## cubic GaIn₃P₄ (space group P4̄3m, cubic)
PET-MAD-S 1.6 (machine-learned potential) results
unit cell volume: 194.0 Å³
number of atoms in the cell: 8

## cubic TiNiSb (space group F4̄3m, cubic)
DFT (LDA) results
unit-cell volume: 196.2 Å³
number of atoms in the cell: 12